Computed values

TiSTe [P-6m2]; PBE+D3(BJ); unit-cell volume: 128.5 Å³; number of formula units Z: 2
Zr3GeSn2 [Cm]; PBE; unit-cell volume (12 atoms): 265.6 Å³
MoN2Zr4 [I4/mmm]; r2SCAN; unit-cell volume (14 atoms): 219.9 Å³
α-GeTe; RPBE; unit-cell volume (hexagonal axes): 176.0 Å³; number of atoms in the cell: 6
In2O [R-3m]; rev-vdW-DF2 (remark: doubtful: it relaxed to a cell whose proportions differ from the given one's by over 8%); unit-cell volume (hexagonal axes, Z = 6): 365.9 Å³
Hg2MgTe3 [Imm2]; PBE; unit-cell volume (12 atoms): 433.0 Å³; volume per atom: 36.08 Å³
BaZn2As2 [P-3m1]; r2SCAN; unit-cell volume (5 atoms): 120.4 Å³; volume per atom: 24.08 Å³
In3ClF2 [P21/m]; r2SCAN+rVV10; unit-cell volume: 263.8 Å³; number of formula units Z: 2; volume per atom: 21.98 Å³
AcBrGeMg [R-3m]; r2SCAN+rVV10; unit-cell volume (hexagonal axes, 24 atoms): 734.2 Å³
In2LiMg2Pd3 [P-4m2]; MACE-MPA-0 (machine-learned potential); unit-cell volume: 137.4 Å³; number of formula units Z: 1
2H-SnS2 [P-3m1]; PBE+D3(BJ); unit-cell volume (Z = 1): 67.45 Å³
Cu6PbS8W [F-43m]; SG4; unit-cell volume (64 atoms): 1259 Å³; volume per atom: 19.66 Å³
H3KO4Te [Pna2_1]; r2SCAN+rVV10; unit-cell volume: 479.5 Å³; number of atoms in the cell: 36
D024 HfPd3; r2SCAN-L; unit-cell volume (Z = 4): 257.1 Å³; volume per atom: 16.07 Å³
BiNTi2 [Cmcm]; r2SCAN; unit-cell volume (Z = 4): 282.4 Å³
Cu2HfIr [P4/mmm]; rSCAN; unit-cell volume: 58.16 Å³; number of atoms in the cell: 4
Ga3Mg3NiPd2 [P-62m]; r2SCAN; unit-cell volume (9 atoms): 140.9 Å³; volume per atom: 15.65 Å³
BeHg4Se8Zn3 [P222_1]; r2SCAN+rVV10; unit-cell volume (Z = 2): 785.6 Å³
Cu2O2Pb [C2/c]; r2SCAN+rVV10; unit-cell volume: 292.6 Å³; number of formula units Z: 4; volume per atom: 14.63 Å³
Eu5S12Zr3 [P-62m]; r2SCAN; unit-cell volume (Z = 1): 465.2 Å³
Mg2TiGeO6 [R3]; rigid-ion Morse (force field); unit-cell volume (hexagonal axes, 30 atoms): 307.3 Å³
eta-AuSn4 [Ccce]; SevenNet-0 (machine-learned potential); unit-cell volume: 529.9 Å³; number of atoms in the cell: 20
AuGe2Sc2Zn [Pmm2]; PBEsol; unit-cell volume: 103.6 Å³; number of atoms in the cell: 6
Ag2Na4ORb2S3 [Pm]; PBEsol (remark: doubtful: it relaxed to a cell whose proportions differ from the given one's by over 8%); unit-cell volume (12 atoms): 318.7 Å³